Compound  Space group  Case  Theory  Result
MoFePt2  P4/mmm  -  DFT-PBEsol  average DOS within approximately ±0.4 eV of the Fermi level 0.735 states/eV per atom; spin polarization near the Fermi level -25.08 %; max. atomic spin moment ms 2.904 Bohr magnetons; element-resolved orbital moment for the most magnetic element 0.074 Bohr magnetons; modulus of rigidity (Hill average) 139.7 GPa; Young's modulus (Voigt–Reuss–Hill average) 355.5 GPa
NbSn2  Fddd  +1.6% biaxial strain in the (001) plane  SOGGA11  average DOS within approximately ±0.4 eV of the Fermi level 0.544 states/eV per atom
B2 YAl  -  -  hybrid DFT (HSE06)  average DOS within approximately ±0.4 eV of the Fermi level 0.310 states/eV per atom
Ta2Au  Fmmm  -  hybrid DFT (HSE06)  average DOS within approximately ±0.4 eV of the Fermi level 0.519 states/eV per atom